TlNpO5P in C2/c was studied in r2SCAN+U, where its energy above hull equals 49 meV/atom and its density equals 7.18 g/cm³. Within r2SCAN+U, Ca2MnPuO6 in R-3 is found to have an energy above hull of 102 meV/atom and a density of 6.25 g/cm³. Within r2SCAN+rVV10, CdAlBr4 in P-1 is found to have an energy above hull of 0.0 meV/atom, a cohesive energy of 2.93 eV/atom and a density of 4.11 g/cm³. SnMnBi2O6 in R3 was studied in r2SCAN+U, where its energy above hull equals 38 meV/atom, its density equals 8.19 g/cm³ and its formation energy with spin-orbit coupling equals -1.565 eV/atom. C16H12N2NiO8S4 in P-1 was studied in r2SCAN+rVV10, where its energy above hull equals 208 meV/atom, its cohesive energy equals 5.07 eV/atom and its density equals 1.93 g/cm³. Within r2SCAN+rVV10, GaSnI2Cl in Cmcm is found to have an energy above hull of 95 meV/atom, a cohesive energy of 2.74 eV/atom, a density of 4.67 g/cm³ and a formation energy with spin-orbit coupling of -0.587 eV/atom. AgCaAsO4 in Cmcm was studied in DFT-r2SCAN, where its energy above hull equals 0.0 meV/atom, its cohesive energy equals 4.58 eV/atom and its density equals 4.91 g/cm³. C12H12EuNaO12 in C2221 was studied in r2SCAN+rVV10, where its energy above hull equals 141 meV/atom, its cohesive energy equals 5.10 eV/atom and its density equals 2.24 g/cm³. Within r2SCAN+U, NpHgTl2Br8 in P2/m is found to have an energy above hull of 45 meV/atom and a density of 5.31 g/cm³. La2Ti3O9 in P21 was studied in DFT-r2SCAN, where its energy above hull equals 90 meV/atom, its cohesive energy equals 6.88 eV/atom and its density equals 4.75 g/cm³. K3Rb5H8 in R-3m was studied in r2SCAN+rVV10, where its energy above hull equals 5 meV/atom, its cohesive energy equals 1.89 eV/atom and its density equals 2.32 g/cm³. Within r2SCAN+rVV10, In4SrSe7 in Pmn21 is found to have an energy above hull of 67 meV/atom, a cohesive energy of 3.54 eV/atom and a density of 5.01 g/cm³. indium monosulfide (InS) in P63/mmc was studied in r2SCAN+rVV10, where its energy above hull equals 13 meV/atom, its cohesive energy equals 3.55 eV/atom and its density equals 4.61 g/cm³. As measured, InS (Pnnm) has a density of 5.18 g/cm³. Within r2SCAN+rVV10, BaBS3 in P1 is found to have an energy above hull of 55 meV/atom, a cohesive energy of 4.84 eV/atom and a density of 3.24 g/cm³. NpY2Rb2O6 in C2/m was studied in DFT-r2SCAN, where its energy above hull equals 29 meV/atom, its cohesive energy equals 5.96 eV/atom, its density equals 5.44 g/cm³ and its formation energy with spin-orbit coupling equals -3.127 eV/atom. Within r2SCAN+U+rVV10, CrTlGe2Cl8 in P-3 is found to have an energy above hull of 40 meV/atom, a density of 3.81 g/cm³ and a formation energy with spin-orbit coupling of -1.071 eV/atom. Sr2VP3O12 in C2/c was studied in DFT-r2SCAN, where its energy above hull equals 100 meV/atom, its cohesive energy equals 5.61 eV/atom and its density equals 3.58 g/cm³. Li4V2F9 in P-3c1 was studied in r2SCAN+U, where its energy above hull equals 34 meV/atom and its density equals 3.32 g/cm³. Na2LiNpO4 in P2/m was studied in r2SCAN+U, where its energy above hull equals 24 meV/atom and its density equals 5.86 g/cm³. Within DFT-r2SCAN, TiLi2Na2S4 in I-42m is found to have an energy above hull of 24 meV/atom, a cohesive energy of 3.91 eV/atom and a density of 1.79 g/cm³. K2RuBr6 in C2/m was studied in r2SCAN+rVV10, where its energy above hull equals 0.0 meV/atom, its cohesive energy equals 3.06 eV/atom and its density equals 4.13 g/cm³. Bi3O4F in C2 was studied in DFT-r2SCAN, where its energy above hull equals 31 meV/atom, its cohesive energy equals 3.89 eV/atom, its density equals 8.35 g/cm³ and its formation energy with spin-orbit coupling equals -1.337 eV/atom. Within r2SCAN+rVV10, BaAl4Te7 in Pc is found to have an energy above hull of 28 meV/atom, a cohesive energy of 3.70 eV/atom, a density of 4.69 g/cm³ and a formation energy with spin-orbit coupling of -0.800 eV/atom. Within r2SCAN+rVV10, W2VSe2S4 in P3m1 is found to have an energy above hull of 25 meV/atom, a cohesive energy of 5.25 eV/atom, a density of 6.72 g/cm³ and a formation energy with spin-orbit coupling of -0.855 eV/atom. Within DFT-r2SCAN, Ca4GeP4 in P42/nmc is found to have an energy above hull of 26 meV/atom, a cohesive energy of 3.98 eV/atom and a density of 2.78 g/cm³. Within r2SCAN+rVV10, HfGeCl6 in P-31c is found to have an energy above hull of 0.0 meV/atom, a cohesive energy of 4.04 eV/atom, a density of 3.60 g/cm³ and a formation energy with spin-orbit coupling of -1.714 eV/atom. sulfur trioxide (SO3) in P21/c was studied in r2SCAN+rVV10, where its energy above hull equals 0.0 meV/atom, its cohesive energy equals 4.07 eV/atom and its density equals 2.62 g/cm³. Experiment gives it a density of 2.42 g/cm³ (asbestos-like form). Experiment gives SO3 (phase not stated) a cohesive energy of 1480.8 kJ/mol (enthalpy of atomisation at 298 K). Within r2SCAN+rVV10, C12H14AgF6N6Sb in C2/c is found to have an energy above hull of 241 meV/atom, a cohesive energy of 4.61 eV/atom, a density of 2.52 g/cm³ and a formation energy with spin-orbit coupling of -0.480 eV/atom. TlCs5F6 in C2/m was studied in DFT-r2SCAN, where its energy above hull equals 19 meV/atom, its cohesive energy equals 3.58 eV/atom, its density equals 5.20 g/cm³ and its formation energy with spin-orbit coupling equals -2.664 eV/atom. Within DFT-r2SCAN, FeGeSi30 in P1 is found to have an energy above hull of 107 meV/atom, a cohesive energy of 4.56 eV/atom and a density of 2.51 g/cm³. Within r2SCAN+rVV10, Hg(ClO4)2·6H2O in P-3m1 is found to have an energy above hull of 79 meV/atom, a cohesive energy of 3.15 eV/atom, a density of 3.03 g/cm³ and a formation energy with spin-orbit coupling of -0.687 eV/atom. Zr2ZnCaN4 in Cmcm was studied in DFT-r2SCAN, where its energy above hull equals 47 meV/atom, its cohesive energy equals 5.66 eV/atom and its density equals 5.59 g/cm³.